Within hybrid DFT (HSE06), Ag2CdSSe3Sn (Pm) (remark: doubtful: this method may have relaxed the cell to another structure than the given one) is found to have a conventional cell volume (Z = 1) of 228.5 Å³ and a volume per atom of 28.56 Å³.